First-principles data

| Formula | Symmetry | Theory | States at the Fermi level [per eV per atom] |
|---|---|---|---|
| Cu2VTe3 | C2/m | r²SCAN | 0.29 |